Simulation summary

With r2SCAN with HSE06 band edges, we obtain for a Mn atom occupying an Y lattice site in YVO4 (yttrium vanadium oxide) (I41/amd, #141) (remark: further charges may be stable) a ZPL (e⁻ capture at q = 0) of 2.36 eV, a structural relaxation energy after a defect of charge 0 captures an electron of 1.45 eV, an average phonon energy ⟨ħω⟩ for electron trapping at a defect of charge 0 of 56 meV, a lower-bound Huang-Rhys factor for capture of an electron by the defect with charge 0 of 26.0 and an emission peak energy for radiative electron capture in charge state 0 of 0.91 eV.
Calculations on the Ga0.625In0.375N/Ga0.6875In0.3125N interface, pseudomorphic on Ga0.625In0.375N(10−10) with HSE06 + spin-orbit coupling yield a conduction band offset ΔEc (positive if lower in Ga0.625In0.375N) of 0.0693 eV, a calculated bandgap of Ga0.625In0.375N of 1.88 eV and a calculated bandgap of Ga0.6875In0.3125N of 1.91 eV.
With r2SCAN+rVV10, we obtain for Ta2BSe2 (No. 166) a G of 43.2 GPa, an elastic modulus of 107 GPa, a transverse contraction ratio of 0.24, a theoretical density of 9.90 g/cm^3, a bulk modulus under hydrostatic loading of 50.4 GPa and an elastic anisotropy index Aᵁ of 5.4.
With r2SCAN, we obtain for W2SiO6 (C2/m) a theoretical density of 6.83 g/cm^3, an energy relative to competing phases of 59 meV per atom and a cohesive energy (E_coh) of 6.53 eV/atom.
Calculations on Gd3Al2 (No. 136) with r2SCAN yield a compression modulus of 59 GPa.
With r2SCAN+U, we obtain for LaZn3Ti4O12 (No. 204) a Ti 3d orbital occupancy per atom of 2.0, a DOS-weighted average of E − EF over occupied Ti 3d states of -5.82 eV, an O 2p orbital occupancy per atom of 5.0 and a DOS-weighted average of E − EF over occupied O 2p states of -5.51 eV.
Calculations on Sr2MgIn3Ga4 (No. 115) with r2SCAN yield an In–Ga nearest-neighbor distance of 2.66 Å, a Mg–Ga nearest-neighbor distance of 2.80 Å and a Sr–In nearest-neighbor distance of 3.50 Å.
With r2SCAN+rVV10, we obtain for the (100) surface of PuSbTe (P4/nmm) (ending in PuSbTe over PuSbTe) a site-projected magnetic moment of the outermost Pu atoms of 5.06 Bohr magnetons.